Computed values

Co2MnGe in Fm-3m
functional: r²SCAN
D_calc: 8.87 g/cm^3
E_hull (compound itself excluded from the hull): -44 meV atom⁻¹
cohesive energy Ec: 4.41 eV/atom
DOS at EF: 0.31 per eV per atom

Mo5La in P4/mmm
functional: r²SCAN
lowest zone-center optical phonon frequency (negative if imaginary): 61.22 1/cm

Cu3NiY2Ge4 in P-4m2
functional: r²SCAN
elastic stiffness C11: 159 GPa
elastic stiffness C12: 74.0 GPa
elastic stiffness C13: 98.3 GPa
elastic stiffness C33: 161 GPa
elastic stiffness C44: 29.4 GPa
elastic stiffness C66: 48.2 GPa

AuAgBaGeSe4 in C2
functional: r2SCAN+rVV10
average atomic basin volume of silver from Bader analysis: 22.4 Å³
average atomic basin volume of barium from Bader analysis: 27.9 Å³
average atomic basin volume of gold from Bader analysis: 26.2 Å³
average atomic basin volume of germanium from Bader analysis: 15.2 Å³
average atomic basin volume of selenium from Bader analysis: 31.0 Å³